First-principles data

EAM (force field) gives intermetallic Fe2Pd5 [Immm] a volume of the conventional unit cell of 194.6 Å³ and a number of atoms in the cell of 14.
SCC-DFTB (tight binding) predicts that hexagonal diamond Si has a volume of the conventional unit cell of 81.48 Å³ and a number of atoms in the cell of 4.
LDA+U gives LiFeO6Cl [P312] a volume of the conventional unit cell (Z = 1) of 82.87 Å³.
LC-ωPBE predicts that the lanthanum aluminum silver sulfide LaAl4AgS8 [R3m] has a volume of the conventional unit cell (hexagonal axes, Z = 3) of 842.9 Å³ and a volume per atom of 20.07 Å³.
r2SCAN+rVV10 predicts that intermetallic Na2LiNdBi2 [P3m1] has a volume of the conventional unit cell of 161.2 Å³ and a number of formula units Z of 1.
r2SCAN predicts that intermetallic Sc4CoIn3 [P4/mmm] has a volume of the conventional unit cell (Z = 1) of 165.8 Å³.
r2SCAN gives K2SiF6 [P-3m1] a volume of the conventional unit cell of 119.5 Å³ and a number of formula units Z of 1.
rev-vdW-DF2 predicts that the cesium gold zinc selenide CsAuZnSe2 [Cmme] has a volume of the conventional unit cell (Z = 4) of 582.9 Å³.
r2SCAN gives Sr3Al3SiGeNbO14 [P3] a volume of the conventional unit cell of 298.9 Å³ and a number of formula units Z of 1.
r2SCAN+U gives the aluminum tungsten oxide Al2WO6 [P42/mnm] a volume of the conventional unit cell of 173.2 Å³, a number of atoms in the cell of 18 and a volume per atom of 9.620 Å³.
r2SCAN gives Mg9PdSi10P20 [P1] a volume of the conventional unit cell of 822.4 Å³ and a number of formula units Z of 1.
LDA predicts that the lanthanum titanium aluminum germanide LaTiAlGe2 [I-4m2] has a volume of the conventional unit cell of 193.8 Å³ and a number of formula units Z of 2.
rigid-ion Morse (force field) gives the scandium aluminum oxide ScAlO3 [R3c] a volume of the conventional unit cell (hexagonal axes) of 301.2 Å³ and a number of formula units Z of 6.
MACE-MPA-0+D3(BJ) (machine-learned potential) gives the indium gallium aluminum phosphide In2GaAl2P5 [Cm] a volume of the conventional unit cell of 447.9 Å³ and a number of formula units Z of 2.
AM05 predicts that bcc Fe [Im-3m] has a volume of the conventional unit cell (2 atoms) of 21.65 Å³.
HSE06 gives LaInO [Cmcm] a volume of the conventional unit cell of 287.2 Å³ and a number of atoms in the cell of 12.
r2SCAN gives intermetallic U4RuPt [P1] a volume of the conventional unit cell (Z = 1) of 118.0 Å³.
SevenNet-l3i5 (machine-learned potential) gives the calcium lanthanum titanium oxide CaLaTi2O6 [R32] a volume of the conventional unit cell (hexagonal axes, Z = 3) of 359.9 Å³.
TM gives the magnesium tin telluride MgSn2Te3 [P-3m1] a volume of the conventional unit cell of 177.0 Å³, a number of formula units Z of 1 and a volume per atom of 29.50 Å³.
r2SCAN predicts that YPtH [Cmcm] has a volume of the conventional unit cell of 181.3 Å³ and a number of formula units Z of 4.
HSE06 predicts that Cd2B2O5 [P-1] has a volume of the conventional unit cell of 212.8 Å³ and a number of atoms in the cell of 18.
MACE-MPA-0 (machine-learned potential) gives the rubidium cadmium nickel fluoride Rb2CdNiF6 [Fm-3m] (remark: not the ground state) a volume of the conventional unit cell of 649.9 Å³, a number of formula units Z of 4 and a volume per atom of 16.25 Å³.
SevenNet-0 (machine-learned potential) predicts that Ag2KVF6 [Fm-3m] has a volume of the conventional unit cell (Z = 4) of 665.1 Å³ and a volume per atom of 16.63 Å³.
PET-OMAD-S (machine-learned potential) predicts that the rubidium sodium palladium carbide RbNaPdC2 [P3m1] has a volume of the conventional unit cell of 114.0 Å³, a number of formula units Z of 1 and a volume per atom of 22.80 Å³.
vdW-DF2 predicts that the molybdenum fluoride MoF6 [R-3] has a volume of the conventional unit cell (hexagonal axes, Z = 3) of 276.4 Å³.
MACE-MPA-0 (machine-learned potential) gives the copper nickel antimonide CuNi5Sb2 [I4/mmm] a volume of the conventional unit cell of 210.6 Å³, a number of atoms in the cell of 16 and a volume per atom of 13.16 Å³.
r2SCAN gives intermetallic Ta4Nb4NiPd3 [I4mm] a volume of the conventional unit cell (Z = 2) of 397.7 Å³.
r2SCAN+rVV10 gives CsRbO [R3m] a volume of the conventional unit cell (hexagonal axes) of 264.9 Å³ and a number of formula units Z of 3.
r2SCAN+rVV10 predicts that Zn3SbBr3 [R3m] has a volume of the conventional unit cell (hexagonal axes, Z = 3) of 590.1 Å³.
GFN1-xTB (tight binding) predicts that zinc-blende BeSe [F-43m] has a volume of the conventional unit cell (8 atoms) of 136.1 Å³.
PET-MAD-S 1.6+D3(BJ) (machine-learned potential) predicts that HfGeO4 [I-4m2] has a volume of the conventional unit cell (12 atoms) of 146.2 Å³.
LDA predicts that Ag8Ni [I4/mmm] has a volume of the conventional unit cell of 276.8 Å³ and a number of atoms in the cell of 18.